{"compound": "Janus SnSeS", "space_group": "P3m1, No. 156", "method": "r2SCAN and r2SCAN+rVV10", "low-frequency dielectric constant": 14.9}